Calculated properties

Task: estimate the DFT-LDA result for Zn₂SiGePAs₃ (No. 1) (remark: doubtful: it includes the strain energy of another functional's geometry).
Answer: enthalpy of formation -0.2 eV/atom

Task: estimate the r2SCAN+rVV10 result for Hg2TcCl8 (C2/m).
Answer: enthalpy of formation -0.9 eV/atom

Task: estimate the r2SCAN+U result for NiFeTeO₆ (No. 102).
Answer: enthalpy of formation -1.3 eV/atom

Q: What does PBE+D3 give for Bi₄O₃(BO₃)₂ (No. 14)?
A: The enthalpy of formation is -1.7 eV/atom.

Task: estimate the HSE result for OsSb2O6 (C2/c).
Answer: enthalpy of formation -1.2 eV/atom

Q: What does r²SCAN give for LaCu11Al (C2/m)?
A: The enthalpy of formation is -0.1 eV/atom.

Q: What does GGA-PBEsol give for ScCoIr₂B₂ (No. 66)?
A: The enthalpy of formation is -0.6 eV/atom.

Task: estimate the SG4 result for AgSbTe (Pnma).
Answer: enthalpy of formation 0.1 eV/atom

Task: estimate the r2SCAN+rVV10 result for Tl2CdI2F2 (I4/mmm).
Answer: enthalpy of formation -1.5 eV/atom

Q: What does r²SCAN give for tungsten diphosphide (WP₂) (No. 12)?
A: The enthalpy of formation is -0.4 eV/atom.

Task: estimate the PET-OMat-S (machine-learned potential) result for Pt₅NiZn₄ (No. 123).
Answer: enthalpy of formation -0.5 eV/atom

Q: What does r2SCAN+rVV10 give for La₆FeAs₂ (No. 189)?
A: The enthalpy of formation is -0.7 eV/atom.

Q: What does RPBE give for Na₃WO₄Cl (No. 129)?
A: The enthalpy of formation is -2.0 eV/atom.

Task: estimate the DFT-LDA result for pilsenite (Bi₄Te₃) (No. 166).
Answer: enthalpy of formation -0.2 eV/atom

Q: What does r²SCAN give for LaCdSbS (No. 166)?
A: The enthalpy of formation is -1.4 eV/atom.

Task: estimate the GGA-PBEsol result for CoIn (No. 191).
Answer: enthalpy of formation 0.0 eV/atom

Q: What does rev-vdW-DF2 give for SnSTe (No. 53)?
A: The enthalpy of formation is -0.2 eV/atom.

Task: estimate the HSE result for NbWSe₂Te₂ (No. 156) (remark: doubtful: it includes the strain energy of another functional's geometry).
Answer: enthalpy of formation -0.5 eV/atom

Q: What does r2SCAN+rVV10 give for C₁₉H₁₄Cl₂O₂ (No. 2)?
A: The enthalpy of formation is 0.0 eV/atom.

Task: estimate the r²SCAN result for 6H-perovskite Ba₃BiRu₂O₉.
Answer: enthalpy of formation -2.0 eV/atom

Task: estimate the HSE06+D3 result for LuBiPo₃ (No. 160).
Answer: enthalpy of formation -0.7 eV/atom

Q: What does r²SCAN give for HfZr₂As₂ (No. 127)?
A: The enthalpy of formation is -1.1 eV/atom.

Task: estimate the r2SCAN+U result for alpha-MnTe (P63/mmc).
Answer: enthalpy of formation -0.6 eV/atom
As measured, it has a formation enthalpy of -111.3 kJ/mol (NiAs type).

Task: estimate the r²SCAN result for MgTi₃₅ (No. 187).
Answer: enthalpy of formation 0.0 eV/atom